Simulation summary

strontium rhodium oxide Sr3RhO6 (C2/m, no. 12) by r²SCAN -> molecular-field ordering temperature 54 K, θCW -122 K
Nb-Ru-Pd compound Nb6RuPd (Pm-3, no. 200) by r²SCAN (remark: metallic, and in good metals electrons carry most of the heat) -> Pugh's ratio B/G 2.43, longitudinal sound velocity vL 5.91 km s⁻¹, shear-wave speed cs 3.05 km s⁻¹, mean sound speed 3.41 km s⁻¹, Debye temperature θD 394 K, glass limit of κ_lat 1.0 W m-1 K-1